DFT results

[hybrid DFT (HSE06)] amorphous Si40N40O20, lead at the silicon position (Pb_{Si}) (remark: this method failed its lab check in oxides; a learned potential made the glass; the carrier often lies away from the defect): standard deviation over sites of the transition level above valence band (+1/0) = 0.35 eV
[DFT-PBEsol] tetragonal Al3GaGe4Mn4 (#107) (remark: without LO-TO splitting): highest zone-center phonon = 349 cm-1
[DFT (r2SCAN)] hexagonal CoPd2Pt6 (#187): quadrupole coupling size (Pd) = 29.8 MHz, highest NQR line (Pd) = 8.95 MHz
[DFT (r2SCAN)] Fr2PbF6 (P-3m1): volume = 21.0 Å³/atom
[r2SCAN+rVV10] Cu(100) (Fm-3m) on top of NbIr3(110) (Pm-3m), coincidence cell 3: work of separation = 3.92 J/m², shortest distance across = 2.37 Å, contact potential = 0.00364 eV
[r2SCAN+rVV10] monoclinic C4H6O4Zn (#14): shear modulus = 5.9 GPa, Young's modulus = 15.0 GPa, Poisson ratio = 0.28, density = 2.05 g/cm³, hydrostatic bulk modulus = 9.8 GPa, universal anisotropy index = 2.8
[hybrid DFT (HSE06)] triclinic C16H22N10O10 (#2): computed least direct gap = 3.90 eV, computed band gap with spin-orbit coupling = 3.87 eV
[r2SCAN+rVV10] rhombohedral BaCrF6 (#166), +1% (0001) biaxial strain, out-of-plane dimension fixed (remark: doubtful: the run may have ended in a false, metastable or unconverged electronic or spin state): density of states within about 0.2 eV of the Fermi level = 0.635 states/eV per atom, spin polarisation near the Fermi level = 100 %